Calculated properties

Task: estimate the r²SCAN+rVV10 result for MgBe2MnTe4 in I-42m, no. 121.
Answer: cell volume (16 atoms) 433.1 Å³

Q: What does r2SCAN give for Ga3AsS3 in R3m?
A: The cell volume (hexagonal axes, Z = 3) is 454.2 Å³.

Task: estimate the r2SCAN result for La2Zr2Se7 in Fd-3m, no. 227.
Answer: cell volume 2518 Å³, number of atoms in the cell 88 and volume per atom 28.61 Å³

Q: What does r2SCAN give for V6Ga2C in I4/mmm, no. 139?
A: The cell volume (18 atoms) is 229.7 Å³ and the volume per atom is 12.76 Å³.